{"compound": "Fe2RuNi2Cu", "space_group": "C2", "method": "r²SCAN", "remark": "doubtful", "Ru3Ni2Cu–Fe3Ni2Cu mixing energy (C2 endmembers as reference) [meV/atom]": 15.93}